Simulation summary

Crystal; Space group; Method; Unit cell volume (8 atoms) [Å³]; Volume per atom [Å³]
D022 NbAl3; I4/mmm; PBE; 128.2; 16.02